DFT results

Compound & Space group & Method & Remark & Result \\
\hline
LiZn$_2$ScO$_4$ & I-42m, tetragonal & r2SCAN+D3(BJ) & - & conventional cell volume (16 atoms) 188.2 Å³; volume per atom 11.77 Å³ \\
Ca$_3$Cd$_2$O$_4$(OH)F & R-3m, rhombohedral & HSE06+D3 & - & conventional cell volume (hexagonal axes) 902.2 Å³; number of formula units Z 6; volume per atom 12.53 Å³ \\
YErNi$_6$Si$_4$ & P6/mmm, hexagonal & HSE06 hybrid DFT & not the ground state; doubtful: the cells may be in different spin or electronic states, so their differences needn't come from the stated change & conventional cell volume (12 atoms) 165.6 Å³ \\
HfNH & R-3m, rhombohedral & r2SCAN+rVV10 & - & conventional cell volume (hexagonal axes, Z = 6) 189.0 Å³; volume per atom 10.50 Å³ \\
germanium(IV) oxide (GeO$_2$) & Ibam, orthorhombic & r2SCAN meta-GGA & - & conventional cell volume 557.6 Å³; number of atoms in the cell 36 \\
Nb$_3$GeO$_8$ & P4/mmm, tetragonal & DFT (PBE) & - & conventional cell volume 128.1 Å³; number of formula units Z 1; volume per atom 10.68 Å³ \\
fcc titanium & - & DFT (PBE) & - & conventional cell volume 69.12 Å³; number of atoms in the cell 4 \\
KPd$_2$O$_3$ & R-3m, rhombohedral & MACE-MPA-0 (machine-learned potential) & - & conventional cell volume (hexagonal axes) 628.1 Å³; number of atoms in the cell 36 \\
Sr$_{16}$CrSi$_7$O$_{32}$ & P1, triclinic & r2SCAN0 & - & conventional cell volume (56 atoms) 779.5 Å³ \\
YbY$_2$S$_4$ & I-42d, tetragonal & r2SCAN meta-GGA & - & conventional cell volume 580.7 Å³; number of formula units Z 4; volume per atom 20.74 Å³ \\
CaAu$_6$Ga & P4/mmm, tetragonal & r2SCAN meta-GGA & - & conventional cell volume (8 atoms) 162.0 Å³ \\
KCuPdO$_2$ & Imma, orthorhombic & r2SCAN meta-GGA & - & conventional cell volume 335.6 Å³; number of formula units Z 4 \\